Calculated properties

* Hf6RhIr5 [C2/m, monoclinic]: r2SCAN mean Bader basin volume (Hf) 12.7 Å³, mean Bader basin volume (Rh) 19.7 Å³, mean Bader basin volume (Ir) 23.6 Å³
* Cd3SnBr8 [R-3m, rhombohedral]: r2SCAN+rVV10 mean Bader basin volume (Cd) 17.2 Å³, mean Bader basin volume (Sn) 22.6 Å³, mean Bader basin volume (Br) 35.6 Å³
* TiTaPd [P4/nmm, tetragonal]: r2SCAN mean Bader basin volume (Ti) 12.5 Å³, mean Bader basin volume (Ta) 16.7 Å³, mean Bader basin volume (Pd) 19.2 Å³
* Sc4CoGa3 [P4/mmm]: r2SCAN mean Bader basin volume (Sc) 11.8 Å³, mean Bader basin volume (Co) 21.5 Å³, mean Bader basin volume (Ga) 25.0 Å³
* Y2RuAl3 [R-3m, rhombohedral]: r2SCAN mean Bader basin volume (Y) 16.0 Å³, mean Bader basin volume (Ru) 29.2 Å³, mean Bader basin volume (Al) 17.9 Å³
* La3RhGa2 [Pnma, orthorhombic]: r2SCAN mean Bader basin volume (La) 26.6 Å³, mean Bader basin volume (Rh) 24.4 Å³, mean Bader basin volume (Ga) 30.0 Å³
* SrY2Si2S8 [Cc, monoclinic]: r2SCAN mean Bader basin volume (Sr) 19.5 Å³, mean Bader basin volume (Y) 15.2 Å³, mean Bader basin volume (Si) 5.3 Å³, mean Bader basin volume (S) 30.0 Å³
* Nb2CrRu [Fm-3m, cubic]: r2SCAN mean Bader basin volume (Nb) 14.1 Å³, mean Bader basin volume (Cr) 13.3 Å³, mean Bader basin volume (Ru) 19.5 Å³
* Sc2Zn3Al3 [Amm2, orthorhombic]: r2SCAN mean Bader basin volume (Sc) 11.6 Å³, mean Bader basin volume (Zn) 18.6 Å³, mean Bader basin volume (Al) 17.9 Å³
* La7Y [Fm-3m, cubic]: r2SCAN mean Bader basin volume (La) 37.0 Å³, mean Bader basin volume (Y) 33.8 Å³
* CaIn2TiO6 [R3, rhombohedral]: r2SCAN mean Bader basin volume (Ca) 11.4 Å³, mean Bader basin volume (In) 12.2 Å³, mean Bader basin volume (Ti) 7.1 Å³, mean Bader basin volume (O) 13.6 Å³
* BeH2Br2 [C2/c, monoclinic]: r2SCAN+rVV10 mean Bader basin volume (Be) 2.2 Å³, mean Bader basin volume (H) 9.4 Å³, mean Bader basin volume (Br) 35.6 Å³
* Y4Si2O7S3 [I41/amd]: r2SCAN mean Bader basin volume (Y) 13.1 Å³, mean Bader basin volume (Si) 2.8 Å³, mean Bader basin volume (O) 13.4 Å³, mean Bader basin volume (S) 27.0 Å³
* Rb3Hg2F9 [P-3m1, trigonal]: r2SCAN mean Bader basin volume (Rb) 26.1 Å³, mean Bader basin volume (Hg) 15.2 Å³, mean Bader basin volume (F) 16.4 Å³
* Sr2PtSn3 [Cm, monoclinic]: r2SCAN mean Bader basin volume (Sr) 20.2 Å³, mean Bader basin volume (Pt) 31.3 Å³, mean Bader basin volume (Sn) 31.0 Å³
* TiMnIrGa [I-4m2]: r2SCAN mean Bader basin volume (Ti) 9.6 Å³, mean Bader basin volume (Mn) 12.2 Å³, mean Bader basin volume (Ir) 22.6 Å³, mean Bader basin volume (Ga) 13.3 Å³